Formula; Space group; Method; Remark; Result
NaMg4Ga; Pmma; r²SCAN; -; magnetic moment 0.00 μB per formula unit
PdCrO₄; Cmmm, #65; TM; other calculations of this phase find no net moment; magnetic moment per formula unit 1.92 μB